DFT results

[HSEsol] Ni9Cu2Ag in C2/m: density of states within about 0.4 eV of the Fermi energy = 0.228 states/eV per atom, spin polarisation of the electronic states near the Fermi level = -3.02 %, largest local spin magnetic moment μ_spin = 1.047 Bohr magnetons, enthalpy of mixing ΔH_mix from the R-3m end members Ni3Cu and Ni3Ag = -2.315 meV/atom
[PBEsol] CaY3Pt8 in P3m1, neutral Y vacancy (next to 12 Pt and 4 Y), 36-atom cell: density of states within about 0.4 eV of the Fermi energy = 0.629 states/eV per atom